We ran PBEsol+DMFT on Ta$_2$W$_3$TiC$_6$ in P4mm and found that its γ is 10.98 mJ/(mol K²).
We ran r2SCAN, harmonic on foordite SnNb$_2$O$_6$ (element: Sn) and found that its upper-to-lower edge frequency ratio of the lowest phonon band gap (r2SCAN, 1 if no gap) is 1, its zero-point energy (ZPE) calculated with r2SCAN is 64.4 meV atom⁻¹, its r²SCAN-calculated S$_{vib}$ at 298 K is 186.3 J/(mol K), its r2SCAN Sn-projected mean phonon frequency ⟨ω⟩ is 114 1/cm, its r²SCAN average force constant of tin is 133 N/m and its RMS displacement of Sn along one axis at 0 K (r2SCAN) is 0.0404 Å.
Experiment gives CaMoO4 (I41/a) a standard entropy of 29.3 cal/(mol K) (298 K). We ran r2SCAN, harmonic on scheelite-type CaMoO$_4$ in I4$_1$/a and found that its upper-to-lower edge frequency ratio of the lowest phonon band gap (r2SCAN, 1 if no gap) is 1.74, its zero-point energy (ZPE) calculated with r2SCAN is 70.0 meV atom⁻¹ and its r²SCAN-calculated S$_{vib}$ at 298 K is 120.6 J/(mol K).
When Na$_4$TlCe$_3$S$_8$ in R$\bar{3}$m is calculated with r2SCAN meta-GGA, the E_above_hull is 37 meV atom⁻¹, the cohesion energy is 4.36 eV atom⁻¹, the density of states at the Fermi energy is 0.98 per eV per atom, the γ$_{bare}$ is 36.8 mJ/(mol K²), the mass per unit volume is 4.15 g/cm^3 and the E$_{form}$ (SOC) is -1.733 eV atom⁻¹.
We ran r2SCAN meta-GGA on Ba$_2$ZrTiN$_4$ in P4mm and found that its vibrational contribution to the entropy at 50 K is 20.0 J/(mol K), its vibrational contribution to the entropy at 100 K is 60.0 J/(mol K), its vibrational contribution to the entropy at 200 K is 134.4 J/(mol K), its vibrational contribution to the entropy at 298 K is 193.6 J/(mol K), its vibrational contribution to the entropy at 600 K is 317.6 J/(mol K) and its vibrational contribution to the entropy at 1000 K is 415.2 J/(mol K).
We ran r2SCAN meta-GGA on ScHf$_2$B$_6$ in P6/mmm and found that its frequency of the lowest Γ-point optical mode (negative values denote imaginary frequencies) is 175.9 1/cm, its coefficient of linear expansion at 300 K averaged over the three principal axes is 5.066 ppm/K, its heat-capacity-weighted average of the mode Grüneisen parameters at 300 K is 1.359, its C$_p$ at 300 K is 144.63 J/(mol K) and its S at 298.15 K is 115.11 J/(mol K).
When SiGe in P$\bar{6}$m2 is calculated with DFT (PBEsol), the frequency of the lowest Γ-point optical mode (negative values denote imaginary frequencies) is 66.55 1/cm, the coefficient of linear expansion at 300 K averaged over the three principal axes is 3.861 ppm/K, the α$_{⊥c}$(300 K) is 3.646 ppm/K, the CTE ∥ c at 300 K is 4.292 ppm/K, the heat-capacity-weighted average of the mode Grüneisen parameters at 300 K is 0.557 and the C$_p$ at 300 K is 43.18 J/(mol K).
We ran r2SCAN meta-GGA on Fr$_2$Rh$_3$O$_4$ in Fmmm and found that its E_above_hull is 0.0 meV atom⁻¹, its density of states at the Fermi energy is 0.25 per eV per atom, its γ$_{bare}$ is 5.31 mJ/(mol K²), its mass per unit volume is 6.83 g/cm^3 and its E$_{form}$ (SOC) is -1.008 eV atom⁻¹.
We ran r2SCAN meta-GGA on BaVNiP$_2$ in I$\bar{4}$m2 and found that its E_above_hull is 0.0 meV atom⁻¹, its cohesion energy is 4.67 eV atom⁻¹, its density of states at the Fermi energy is 0.28 per eV per atom, its γ$_{bare}$ is 3.35 mJ/(mol K²) and its mass per unit volume is 5.27 g/cm^3.
When HfZrNi$_4$ in F$\bar{4}$3m is calculated with r2SCAN meta-GGA, the E_above_hull is 65 meV atom⁻¹, the cohesion energy is 5.53 eV atom⁻¹, the density of states at the Fermi energy is 0.77 per eV per atom, the γ$_{bare}$ is 10.98 mJ/(mol K²), the mass per unit volume is 10.25 g/cm^3 and the E$_{form}$ (SOC) is -0.424 eV atom⁻¹.
We ran r2SCAN meta-GGA on Ba$_2$MgB$_6$O$_{12}$ in R$\bar{3}$ and found that its isochoric heat capacity C$_V$ at T = 50 K is 57 J/(mol K), its isochoric heat capacity C$_V$ at T = 100 K is 139 J/(mol K), its isochoric heat capacity C$_V$ at T = 200 K is 242 J/(mol K), its isochoric heat capacity C$_V$ at T = 298 K is 311 J/(mol K), its isochoric heat capacity C$_V$ at T = 600 K is 426 J/(mol K) and its isochoric heat capacity C$_V$ at T = 1000 K is 481 J/(mol K).
When Sc$_2$WIr$_5$B$_2$ in P4/mbm is calculated with r2SCAN meta-GGA, the E_above_hull is 70 meV atom⁻¹, the cohesion energy is 7.11 eV atom⁻¹, the density of states at the Fermi energy is 0.51 per eV per atom, the γ$_{bare}$ is 12.1 mJ/(mol K²), the mass per unit volume is 15.11 g/cm^3 and the E$_{form}$ (SOC) is -0.699 eV atom⁻¹.
When Hf$_4$CoPd in P4/mcc is calculated with r2SCAN meta-GGA, the E_above_hull is 57 meV atom⁻¹, the cohesion energy is 6.05 eV atom⁻¹, the density of states at the Fermi energy is 0.93 per eV per atom, the γ$_{bare}$ is 13.20 mJ/(mol K²), the mass per unit volume is 13.05 g/cm^3 and the E$_{form}$ (SOC) is -0.343 eV atom⁻¹.
When Mg$_2$TiIr$_3$ in Cmmm is calculated with r2SCAN meta-GGA, the E_above_hull is 0.0 meV atom⁻¹, the cohesion energy is 5.63 eV atom⁻¹, the density of states at the Fermi energy is 0.27 per eV per atom, the γ$_{bare}$ is 3.78 mJ/(mol K²), the mass per unit volume is 12.71 g/cm^3 and the E$_{form}$ (SOC) is -0.697 eV atom⁻¹.
We ran PBEsol+DMFT on NbSiSb in P4/nmm and found that its γ is 1.356 mJ/(mol K²).
When RbLiHgS$_2$ in I$\bar{4}$m2 is calculated with a learned potential, harmonic, at constant volume, on a structure that the potential relaxed and DFT didn't, the harmonic heat capacity at 298 K by a learned potential is 115.5 J/(mol K).
When Rh$_3$Zn in Cmmm is calculated with r2SCAN meta-GGA, the E_above_hull is 57 meV atom⁻¹, the cohesion energy is 4.61 eV atom⁻¹, the density of states at the Fermi energy is 0.84 per eV per atom, the γ$_{bare}$ is 7.92 mJ/(mol K²) and the mass per unit volume is 11.39 g/cm^3.
When Pd$_3$SnH in Pm$\bar{3}$m (element: Pd) is calculated with r2SCAN, harmonic, the upper-to-lower edge frequency ratio of the lowest phonon band gap (r2SCAN, 1 if no gap) is 1.43, the zero-point energy (ZPE) calculated with r2SCAN is 32.7 meV atom⁻¹, the r²SCAN-calculated S$_{vib}$ at 298 K is 180.0 J/(mol K), the r2SCAN Pd-projected mean phonon frequency ⟨ω⟩ is 115 1/cm, the r²SCAN average force constant of palladium is 96 N/m and the RMS displacement of Pd along one axis at 0 K (r2SCAN) is 0.0413 Å.
When Y$_3$Ni$_8$Sn in R3m is calculated with r2SCAN meta-GGA, the E_above_hull is 77 meV atom⁻¹, the cohesion energy is 4.75 eV atom⁻¹, the density of states at the Fermi energy is 0.80 per eV per atom, the γ$_{bare}$ is 22.6 mJ/(mol K²), the mass per unit volume is 8.04 g/cm^3 and the E$_{form}$ (SOC) is -0.351 eV atom⁻¹.
When the (110) surface plane of Hf$_3$Mn$_2$Pd in P4/mmm (6.7 Å slab) is calculated with PBEsol+DMFT, the γ is 68.76 mJ/(mol K²).
We ran PBEsol+DMFT on CoPt$_{12}$Ni$_3$ in P4/mmm and found that its γ is 157.17 mJ/(mol K²).
When TaVNi$_4$ in Pmmn is calculated with PBEsol+DMFT, the γ is 11.502 mJ/(mol K²).
When the (110) surface plane of NbWO$_4$ in I4$_1$md (7.3 Å slab) is calculated with PBEsol+DMFT, the γ is 3.864 mJ/(mol K²).
We ran PBEsol+DMFT on Ta$_5$Mo$_3$ in Im$\bar{3}$m and found that its γ is 20.400 mJ/(mol K²).